Calculated properties

Formula	Functional	Remark	Formation energy E$_{f}$ [eV atom⁻¹]
amorphous AlSiON (26.7 at.% Al, 14.4 at.% Si, 38.9 at.% O and 20 at.% N)	r2SCAN	a learned potential made the glass	-2.351
amorphous silicon magnesium oxide (Mg/(Si+Mg) = 0.29)	r2SCAN	a learned potential made the glass	-2.907
amorphous silicon aluminum titanium oxide (Al/(Si+Al+Ti) = 0.27, Ti/(Si+Al+Ti) = 0.08)	r2SCAN	a learned potential made the glass	-2.966
amorphous aluminum silicon tantalum titanium oxide (Si/(Al+Si+Ta+Ti) = 0.26, Ta/(Al+Si+Ta+Ti) = 0.15, Ti/(Al+Si+Ta+Ti) = 0.07)	r2SCAN	a learned potential made the glass	-3.024
amorphous aluminum yttrium silicon oxide (Y/(Al+Y+Si) = 0.29, Si/(Al+Y+Si) = 0.2)	r2SCAN	a learned potential made the glass	-3.289
amorphous magnesium aluminum silicon oxide (Al/(Mg+Al+Si) = 0.29, Si/(Mg+Al+Si) = 0.27)	r2SCAN	a learned potential made the glass	-2.979
amorphous Ga–Ge–S (15 at.% Ga, 8 at.% Ge and 77 at.% S)	r²SCAN+D3	a learned potential made the glass	-0.251
amorphous SiAlON (23.1 at.% Si, 13.6 at.% Al, 57 at.% O and 6.3 at.% N)	r2SCAN	a learned potential made the glass	-2.751